{"compound": "Mg2AlO2(BO3)", "space_group": "P2/m", "method": "r²SCAN", "net magnetic moment per formula unit [μB]": 0.00}
{"compound": "KHf2Sb2O", "space_group": "P4/mbm", "method": "r²SCAN", "total spin moment per formula unit [μB]": 0.00}
{"compound": "bismuth iridium fluoride BiIrF6", "space_group": "R-3", "method": "r²SCAN", "magnetic moment [μB per formula unit]": 0.00}
{"compound": "thortveitite-type indium disilicate", "method": "HSE", "magnetic moment [μB per formula unit]": 0.00}
{"compound": "EuIr2Ga3", "space_group": "Cmcm", "method": "PBE+U", "remark": "another spin order may be lower", "total magnetic moment [μB per formula unit]": 7.15}
{"compound": "AgZnRuF6", "space_group": "P-31c", "method": "r²SCAN", "net magnetic moment [μB per formula unit]": 0.00}
{"compound": "barium molybdenum hydride BaMoH6", "space_group": "R-3m", "method": "r2SCAN-L", "remark": "another spin order may be lower", "total spin moment [μB per formula unit]": 2.34}
{"compound": "cesium rubidium vanadium oxide CsRb2V3O6", "space_group": "P1", "method": "PBE+U", "net magnetic moment per formula unit [μB]": 0.00}
{"compound": "palladium uranium oxide PdUO4", "space_group": "P2_1/c", "method": "r²SCAN", "total magnetic moment [μB/formula unit]": 0.00}
{"compound": "rhenium sodium chloride ReNa2Cl6", "space_group": "R-3", "method": "rVV10", "remark": "not the ground state", "total magnetic moment [μB/formula unit]": 3.00}
{"compound": "tetragonal diplatinum silicide", "method": "r²SCAN", "total magnetic moment [μB/formula unit]": 0.00}
{"compound": "intermetallic Tb3Ni2Cd3", "space_group": "Amm2", "method": "r²SCAN", "remark": "4f moments left out", "magnetic moment [μB per formula unit]": 0.00}